Simulation summary

With DFT-r2SCAN, we obtain for PdK3H5 [#127] an average volume of potassium atoms by Bader partitioning of 22.1 Å3, an average volume of palladium atoms by Bader partitioning of 27.4 Å3 and an average volume of hydrogen atoms by Bader partitioning of 12.5 Å3.

With DFT-r2SCAN, we obtain for Ni5ZrSb [#123] an average volume of zirconium atoms by Bader partitioning of 12.0 Å3, an average volume of nickel atoms by Bader partitioning of 13.3 Å3 and an average volume of antimony atoms by Bader partitioning of 20.7 Å3.

Calculations on Fe2Y2Ba4O11 [#26] with r²SCAN+U yield an average volume of barium atoms by Bader partitioning of 23.6 Å3, an average volume of yttrium atoms by Bader partitioning of 12.1 Å3, an average volume of iron atoms by Bader partitioning of 8.7 Å3 and an average volume of oxygen atoms by Bader partitioning of 14.8 Å3.

Calculations on SnAuPdLa [#187] with DFT-r2SCAN yield an average volume of lanthanum atoms by Bader partitioning of 21.5 Å3, an average volume of palladium atoms by Bader partitioning of 21.4 Å3, an average volume of gold atoms by Bader partitioning of 25.2 Å3 and an average volume of tin atoms by Bader partitioning of 24.4 Å3.